First-principles data

With r²SCAN shifted to the HSE06 gap, we obtain for LiCuF5 (C2/c) a refractive index at 589 nm for light polarized along b of 2.00, a n(589 nm) at 31° from c of 2.09 and a n (λ = 589 nm, E at 58° to a) of 4.80.
With r²SCAN+rVV10 shifted to the HSE06 gap, we obtain for Ag2ZnSiTe4 (I-4) an ordinary-ray index of refraction at a wavelength of 589 nm of 3.60 and a real part of the refractive index for E ∥ c at 589 nm of 3.58.